DFT results

* Ba$_{16}$Pt$_3$Au$_5$ (Cm): DFT-r2SCAN nearest-neighbour Ba–Pt distance 3.12 Å, nearest-neighbour Ba–Au distance 3.24 Å
* Sr4As2O (I4/mmm), Fe on Sr's site, site 4c at 0 0.5 0: r2SCAN+rVV10 with HSE06 band edges ZPL (e⁻ capture at q = +1) 1.45 eV, Franck-Condon shift d$_{FC}$ for capture of an electron by a center of charge +1 0.51 eV, mean phonon energy E$_{ph}$ for capture of an electron by the +1 charge state 25 meV, E$_{em}$ (radiative e⁻ capture, initial charge +1) 0.94 eV, emission FWHM at room temperature for electron capture in charge state +1 0.40 eV